Simulation summary

r2SCAN+rVV10 gives H2Pb2Se2BrCl in Cm (remark: doubtful: the cell and its end members may not have kept one structure) a formation energy referenced to the C2/m phases of HPbSeBr and HPbSeCl of -0.031 meV per atom.